Simulation summary

DFT-PBEsol predicts that FeIr2 (space group #164) (spins up-up-down) (remark: doubtful) has an energy relative to the FM-initialized state of -16.19 meV per Fe atom.